K3Mg2ZnAs3O12 in C2 was studied in MACE-MPA-0 (machine-learned potential), where its unit cell volume equals 764.9 Å³ and its number of formula units Z equals 2.